First-principles data

yttrium nickel germanide (YNiGe₃) [I4mm, no. 107] was studied in r2SCAN, where its C_abs/V of a small sphere in water (400–700 nm) equals 11 μm²/μm³ and its C_abs/V of a small sphere in water (700–1350 nm) equals 3.4 μm²/μm³.
platinum tin antimonide (Pt₂SnSb) [Pmma, no. 51] was studied in r2SCAN, where its C_abs/V of a small sphere in water (400–700 nm) equals 20 μm²/μm³ and its C_abs/V of a small sphere in water (700–1350 nm) equals 4.7 μm²/μm³.
SrAg₃Al₃ intermetallic [P2₁/m, no. 11] was studied in r2SCAN, where its C_abs/V of a small sphere in water (400–700 nm) equals 14 μm²/μm³ and its C_abs/V of a small sphere in water (700–1350 nm) equals 4.2 μm²/μm³.
YGe [Pnma] was studied in r2SCAN, where its C_abs/V of a small sphere in water (400–700 nm) equals 11 μm²/μm³ and its C_abs/V of a small sphere in water (700–1350 nm) equals 7.4 μm²/μm³.
B20 rhenium monosilicide was studied in r2SCAN, where its C_abs/V of a small sphere in water (400–700 nm) equals 9.9 μm²/μm³ and its C_abs/V of a small sphere in water (700–1350 nm) equals 7.7 μm²/μm³.
CsCl-type YZn was studied in r2SCAN, where its C_abs/V of a small sphere in water (400–700 nm) equals 16 μm²/μm³ and its C_abs/V of a small sphere in water (700–1350 nm) equals 6.6 μm²/μm³.
PdRhSe3 [R-3] was studied in r2SCAN, where its C_abs/V of a small sphere in water (400–700 nm) equals 15 μm²/μm³ and its C_abs/V of a small sphere in water (700–1350 nm) equals 5.3 μm²/μm³.
RhAuSn₄ intermetallic [Pbam, no. 55] was studied in r2SCAN, where its C_abs/V of a small sphere in water (400–700 nm) equals 11 μm²/μm³ and its C_abs/V of a small sphere in water (700–1350 nm) equals 3.6 μm²/μm³.